BaCO3 (R3m) by DFT-r2SCAN → largest shear thickness coupling k2 9.5 %, largest clamped film e31f 0.37 C/m², largest harvesting figure 2.0 GPa